| formula | space group | theory | remark | total spin moment per formula unit [μB] |
|---|---|---|---|---|
| FeMn2Sn | Fm-3m | DFT (PBE) | another spin order may be lower | 8.13 |